Calculated properties

Formula, Symmetry, Functional, Unit-cell volume [Å³], Number of formula units Z
GaIn2P3, #44, PET-OMAD-S (machine-learned potential), 282.3, 2